Calculated properties

Se2O4 (P-1)
functional: r²SCAN+D4
ΔH_f: -0.65 eV atom⁻¹
experiment: SeO2 (P42/mbc): formation enthalpy = -225 kJ/mol, or -0.777 eV/atom (298 K)

MnSbSe2I (C2/m)
functional: r²SCAN+rVV10
ΔH_f: -0.59 eV atom⁻¹